formula; symmetry; functional; result
Ba2Mn2Fe7AlO16; P2; r2SCAN+U; "max. atomic moment 4.22 μ_B; saturation magnetic polarisation J_s 0.00 T; ferromagnetic stabilization energy relative to the lowest competing magnetic order -290 meV per magnetic atom"
HfNb2Mo; Immm; PBEsol; "electronic density of states near the Fermi level (within about 0.2 eV) 1.099 states/eV per atom; mean Fermi velocity ⟨v_F⟩ 4.292 10⁵ m/s; G_Hill 57.37 GPa; Hill Young's modulus E_H 155.1 GPa; free-carrier plasma energy averaged over all directions 6.245 eV; bulk resistivity × MFP, directional mean 6.698 10⁻¹⁶ Ω m²"